Computed values

compound & symmetry & functional & ħω_ph at 50% of cumulative ρ(77 K) [meV] \\
\hline
SnTa$_{3}$S$_{6}$ & #193 & PBEsol with spin–orbit coupling & 15 \\
ScMg2Rh3 & P-3m1 & DFT-r2SCAN & 15 \\
Zr$_{2}$Mo$_{2}$C$_{3}$ & #12 & DFT-r2SCAN & 19 \\
BaMg$_{2}$GaSi & #107 & DFT-r2SCAN & 12 \\
Ca$_{4}$PtGa$_{3}$ & #25 & DFT-r2SCAN & 8.7 \\
Pd2In & Pnma & DFT-r2SCAN & 10 \\
YAuSn & #186 & DFT-r2SCAN & 8.0 \\
NiPtSi$_{2}$ & #11 & DFT-r2SCAN & 14 \\
YMgAlGe$_{2}$ & #156 & DFT-r2SCAN & 17 \\
CsCl-type HfRu & - & PBEsol with spin–orbit coupling & 20 \\
Zr$_{2}$NiP & #11 & DFT-r2SCAN & 18 \\